{"formula": "CaGe2O5", "sg": "Pbam", "case": "neutral Ge vacancy, site 4h at 0.11 0.65 0.5, Ge-rich", "xc": "r2SCAN meta-GGA", "total magnetic moment change ΔM [Bohr magnetons]": 0.0}